Computed values

r2SCAN+SOC predicts that the point defect Mg_Ga (q = 0) (3-fold site) in Mg2La3Ga9 (C2/m, #12) (calculated in a cell of 28 atoms) has an average DOS within approximately ±0.4 eV of the Fermi level of 0.360 states/eV per atom.
r2SCANh predicts that pseudowollastonite-type SrGeO3 (C2/c) has a magnetic moment of 0.0 μB/atom.
DFT-PBEsol predicts that Pd4Au (Immm) has a lowest Γ-point phonon frequency excluding acoustic modes (imaginary reported as negative) of 67.72 cm^-1.
r2SCAN with HSE06 band edges predicts that the point defect Mo_V in columbite-type zinc metavanadate (remark: further charges may be stable) has a ZPL (h⁺ capture at q = 0) of 2.70 eV, a reorganization energy for hole capture by the q = 0 defect of 0.78 eV, an average phonon energy ⟨ħω⟩ for hole trapping at a defect of charge 0 of 79 meV and a PL band maximum ħω_max for radiative capture of a VBM hole in charge state 0 of 1.92 eV.
DFT-r2SCAN predicts that ScNiGe3 (Cmmm, #65) has an imaginary part of the dielectric constant due to interband transitions at 3 eV of 16 and an imaginary part of the dielectric constant due to interband transitions at 5 eV of 12.
r2SCAN+D3(BJ) gives beta-GaSe (P63/mmc) (+2% biaxial strain in the (10-10) plane, other dimensions held) a lowest Γ-point phonon frequency excluding acoustic modes (imaginary reported as negative) of 13.44 cm^-1.
DFT-r2SCAN gives ScNi4In8 (I4/mmm, #139) (remark: metallic, and in good metals electrons carry most of the heat) a bulk-to-shear modulus ratio of 2.41, a P-wave velocity VP of 4.28 km/s, a transverse elastic wave velocity vt of 2.21 km/s, an average sound speed v_avg of 2.47 km/s, a Debye characteristic temperature of 280 K and a minimum lattice thermal conductivity of 0.70 W/(m·K).
r2SCAN+rVV10 predicts that a film of GdScO3 (110) on WS2 (0001) has a work of separation of 0.410 J m⁻², a shortest film–substrate distance of 2.99 Å and an interface dipole potential of -0.306 eV.
r2SCAN+U+rVV10 gives nickel dioxide (P63mc, #186) a bulk-to-shear modulus ratio of 1.60, a P-wave velocity VP of 5.50 km/s, a transverse elastic wave velocity vt of 3.21 km/s, an average sound speed v_avg of 3.56 km/s, a Debye characteristic temperature of 499 K and a minimum lattice thermal conductivity of 1.5 W/(m·K).
r2SCAN+rVV10 gives LaAsTe (P4/nmm) an imaginary part of the dielectric constant due to interband transitions at 0.5 eV of 28, an imaginary part of the dielectric constant due to interband transitions at 0.75 eV of 25, an imaginary part of the dielectric constant due to interband transitions at 1 eV of 10, an imaginary part of the dielectric constant due to interband transitions at 1.25 eV of 6.2, an imaginary part of the dielectric constant due to interband transitions at 1.5 eV of 4.5 and an imaginary part of the dielectric constant due to interband transitions at 2 eV of 3.8.
DFT-r2SCAN predicts that TlMnNpS4 (P21/m) has a magnetic moment of 1.0 μB/atom.
r2SCAN+rVV10 gives urea (CH4ON2) (P-421m) a ΔE_hull of 2 meV atom⁻¹, an atomization energy per atom of 4.26 eV/atom and a mass per unit volume of 1.43 g/cc.